formula & symmetry & case & theory & remark & result \\
\hline
cubic Ni21Ga2B6 & #225 & - & DFT (r2SCAN) & - & energy above hull 0.0 meV/atom; cohesive energy 5.14 eV/atom; states at Fermi level 0.53 per eV per atom; unenhanced Sommerfeld coefficient 36.0 mJ/(mol K²); density 8.55 g/cm³ \\
Ru2Ir9Co & P4/mmm & -1% biaxial strain in the (100) plane & PBEsol+DMFT & - & electronic heat capacity coefficient γ 27.68 mJ/(mol K²) \\
tetragonal CaRuIrGe2 & #119 & - & DFT (r2SCAN) & - & energy above hull 0.0 meV/atom; cohesive energy 5.32 eV/atom; states at Fermi level 0.48 per eV per atom; unenhanced Sommerfeld coefficient 5.60 mJ/(mol K²); density 8.83 g/cm³; formation energy with spin-orbit coupling -0.662 eV/atom \\
BaCa3Se4 & P4/mmm & - & r2SCAN+rVV10 & - & vibrational entropy (50 K) 38.4 J/(mol K); vibrational entropy (100 K) 117.6 J/(mol K); vibrational entropy (200 K) 234.4 J/(mol K); vibrational entropy (298 K) 309.6 J/(mol K); vibrational entropy (600 K) 446.4 J/(mol K); vibrational entropy (1000 K) 548.0 J/(mol K) \\
melt-quenched amorphous 63.9In2O3·36.1SnO2 & - & - & r2SCAN+rVV10 & a learned potential made the glass & vibrational entropy at 300 K 2.66 k_B per atom; zero-point energy 61.9 meV/atom \\
rhombohedral Ba4YRe2O12 & #166 & - & DFT (r2SCAN) & - & energy above hull 0.0 meV/atom; cohesive energy 6.02 eV/atom; states at Fermi level 0.28 per eV per atom; unenhanced Sommerfeld coefficient 12.3 mJ/(mol K²); density 7.21 g/cm³; formation energy with spin-orbit coupling -2.779 eV/atom \\
monoclinic PbCu2CdTe3S & #8 & - & r2SCAN+rVV10, harmonic, at constant volume & - & harmonic heat capacity at 298 K by r2SCAN 192.0 J/(mol K) \\
triclinic Tm2Cu(SO4)2(TeO3)2 & #2 & - & DFT (r2SCAN) & - & isochoric heat capacity (50 K) 74 J/(mol K); isochoric heat capacity (100 K) 176 J/(mol K); isochoric heat capacity (200 K) 298 J/(mol K); isochoric heat capacity (298 K) 370 J/(mol K); isochoric heat capacity (600 K) 464 J/(mol K); isochoric heat capacity (1000 K) 500 J/(mol K) \\
cubic Na2ScRuO6 & #225 & - & PBEsol+DMFT & - & electronic heat capacity coefficient γ 10.53 mJ/(mol K²) \\
NbWPt6 & P4/mmm & - & PBEsol+DMFT & - & electronic heat capacity coefficient γ 35.056 mJ/(mol K²) \\
Cu9In4 alloyed with Ga at 3 of 16 In positions & - & - & DFT (r2SCAN) & - & volume change on forming from the elements -9.58 %; heat of formation -0.0449 eV/atom; energy above competing phases 0.0077 eV/atom \\
orthorhombic CaLaIrCo & #38 & - & PBEsol+DMFT & - & electronic heat capacity coefficient γ 26.364 mJ/(mol K²) \\